Computed values

Calculations on BiSbSe2Te (space group P3m1) with HSE06+D3(BJ) yield an enthalpy of formation of -0.30 eV/atom.

Calculations on RhAsSe (space group P2_13) with r²SCAN yield a computed energy gap of 1.08 eV.

With r²SCAN, we obtain for Ga3Pd2Rh (space group P4/mmm) a L* value of 75, an a* (CIELAB colour) of 6, a CIELAB b* of 9 and a C* of 10.

With r²SCAN, we obtain for InPdSe2 (space group R-3m) a bulk modulus K of 84 GPa.

Calculations on In2Ga2Se3Te (space group Cm) (+2% biaxial strain in the (100) plane) with rVV10 yield a minimum optical phonon frequency ω_min at the Γ point (imaginary modes negative) of 40.46 cm-1.

Calculations on C18H10Cl2N2O2 (space group P-1) with r²SCAN+rVV10 yield a mean Bader effective charge Q_B of C of 0.21 e, a mean Bader effective charge Q_B of H of 0.18 e, a mean Bader effective charge Q_B of O of -1.24 e, a mean Bader effective charge Q_B of N of -1.31 e and a mean Bader effective charge Q_B of Cl of -0.26 e.

Calculations on the α-W (110)/cubic copper(I) iodide (100) interface with r²SCAN+rVV10 yield a smallest cross-interface atomic separation of 2.55 Å and an interface dipole of -0.0959 eV.

With r²SCAN+U, we obtain for BiMnInO6 (space group P-31c) a pressure coefficient of the band gap dE_g/dP of 28.8 meV/GPa, a computed V(dE_g/dV) of -4.56 eV, a computed rate of change of the minimum vertical gap with the natural logarithm of volume of -4.90 eV, a volume dependence of the magnetic moment, ∂ln m/∂ln V of 0.38 and a bulk modulus (K) of 158 GPa.